DFT (PBEsol) run on GaInN2 [#160] finished: lowest optical phonon at the zone centre (negative if imaginary) = 102.9 cm⁻¹, mean linear thermal expansion coefficient at 300 K = 4.452 10⁻⁶/K, thermal expansion coefficient across the c axis at 300 K = 5.104 10⁻⁶/K, thermal expansion coefficient along the c axis at 300 K = 3.149 10⁻⁶/K, mean Grüneisen parameter at 300 K = 0.877, heat capacity at constant pressure at 300 K = 75.72 J/(mol K)
PBEsol, quasi-harmonic to first order, at constant pressure, with the electrons' part, if any run on Ba7Ca [#229] finished: heat capacity at constant pressure at 300 K by PBEsol = 208.0 J/(mol K)